{"compound": "Li13W15N28", "space_group": "P-3", "method": "r2SCAN, harmonic, at constant volume", "lattice specific heat at 298 K in the harmonic approximation (r2SCAN) [J/(mol K)]": 1008}
{"compound": "L12 FePd3", "space_group": "Pm-3m", "method": "r2SCAN, harmonic, at constant volume", "lattice specific heat at 298 K in the harmonic approximation (r2SCAN) [J/(mol K)]": 95.2}
{"compound": "TaNiGa", "space_group": "Pnma", "method": "r2SCAN, harmonic, at constant volume", "lattice specific heat at 298 K in the harmonic approximation (r2SCAN) [J/(mol K)]": 69.3}
{"compound": "orthorhombic calcium zirconate (CaZrO3)", "method": "r2SCAN, harmonic, at constant volume", "lattice specific heat at 298 K in the harmonic approximation (r2SCAN) [J/(mol K)]": 100.0, "measured": "heat capacity = 23.88 cal/(mol K) (298 K)"}
{"compound": "ZrPtGe", "space_group": "F-43m", "method": "r2SCAN, harmonic, at constant volume", "lattice specific heat at 298 K in the harmonic approximation (r2SCAN) [J/(mol K)]": 70.8}
{"compound": "Ti16Ru15Sb", "space_group": "Fm-3m", "method": "r2SCAN, harmonic, at constant volume", "lattice specific heat at 298 K in the harmonic approximation (r2SCAN) [J/(mol K)]": 730}
{"compound": "LiBiS2", "space_group": "P-3m1", "method": "r2SCAN+rVV10, harmonic, at constant volume", "lattice specific heat at 298 K in the harmonic approximation (r2SCAN) [J/(mol K)]": 94.0}
{"compound": "In31AlN32", "space_group": "Pm-3m", "method": "r2SCAN, harmonic, at constant volume", "lattice specific heat at 298 K in the harmonic approximation (r2SCAN) [J/(mol K)]": 1338}
{"compound": "V3Co2PN", "space_group": "Fd-3m", "method": "r2SCAN, harmonic, at constant volume", "lattice specific heat at 298 K in the harmonic approximation (r2SCAN) [J/(mol K)]": 144.2}
{"compound": "nitrogen trifluoride (NF3)", "space_group": "P213", "method": "r2SCAN+rVV10, harmonic, at constant volume", "lattice specific heat at 298 K in the harmonic approximation (r2SCAN) [J/(mol K)]": 70.4}
{"compound": "AsTe", "space_group": "Fm-3m", "method": "r2SCAN+rVV10, harmonic, at constant volume", "lattice specific heat at 298 K in the harmonic approximation (r2SCAN) [J/(mol K)]": 49.0}
{"compound": "scandium oxysulfide (Sc2O2S)", "space_group": "P63/mmc", "method": "r2SCAN, harmonic, at constant volume", "lattice specific heat at 298 K in the harmonic approximation (r2SCAN) [J/(mol K)]": 99.5}
{"compound": "NaAu5", "space_group": "P6/mmm", "method": "r2SCAN, harmonic, at constant volume", "lattice specific heat at 298 K in the harmonic approximation (r2SCAN) [J/(mol K)]": 146.4}
{"compound": "NaAlTe2", "space_group": "I4/mcm", "system": "element: Na", "method": "r2SCAN+rVV10, harmonic, at constant volume", "lattice specific heat at 298 K in the harmonic approximation (r2SCAN) [J/(mol K)]": 94.4}
{"compound": "Zn2Be8PoTe9", "space_group": "Pm", "method": "r2SCAN+rVV10, harmonic, at constant volume", "lattice specific heat at 298 K in the harmonic approximation (r2SCAN) [J/(mol K)]": 430}
{"compound": "CdAlAsSe", "space_group": "R3m", "method": "r2SCAN+rVV10, harmonic, at constant volume", "lattice specific heat at 298 K in the harmonic approximation (r2SCAN) [J/(mol K)]": 93.6}
{"compound": "Ti10Ge3As3", "space_group": "P-62m", "method": "r2SCAN, harmonic, at constant volume", "lattice specific heat at 298 K in the harmonic approximation (r2SCAN) [J/(mol K)]": 362}
{"compound": "Hf3B2Te", "space_group": "P63/mmc", "method": "r2SCAN, harmonic, at constant volume", "lattice specific heat at 298 K in the harmonic approximation (r2SCAN) [J/(mol K)]": 126.6}
{"compound": "scheelite-type calcium molybdate (CaMoO4)", "space_group": "I41/a", "method": "r2SCAN, harmonic, at constant volume", "lattice specific heat at 298 K in the harmonic approximation (r2SCAN) [J/(mol K)]": 112.2, "measured": "heat capacity = 114.3 J/(mol K) (single crystal, 298 K)"}
{"compound": "Ba4Pt2Br", "space_group": "R-3m", "method": "r2SCAN+rVV10, harmonic, at constant volume", "lattice specific heat at 298 K in the harmonic approximation (r2SCAN) [J/(mol K)]": 172.9}
{"compound": "thulium(III) telluride (Tm2Te3)", "space_group": "Fddd", "method": "r2SCAN+rVV10, harmonic, at constant volume", "lattice specific heat at 298 K in the harmonic approximation (r2SCAN) [J/(mol K)]": 122.0}
{"compound": "half-Heusler TiPdSn", "method": "r2SCAN, harmonic, at constant volume", "lattice specific heat at 298 K in the harmonic approximation (r2SCAN) [J/(mol K)]": 70.5}
{"compound": "magnesium tetraboride (MgB4)", "space_group": "Pnma", "method": "r2SCAN, harmonic, at constant volume", "lattice specific heat at 298 K in the harmonic approximation (r2SCAN) [J/(mol K)]": 68.0, "measured": "heat capacity = 16.78 cal/(mol K) (293 K)"}
{"compound": "Ni5Si3", "space_group": "P63/mcm", "method": "r2SCAN, harmonic, at constant volume", "lattice specific heat at 298 K in the harmonic approximation (r2SCAN) [J/(mol K)]": 176.0}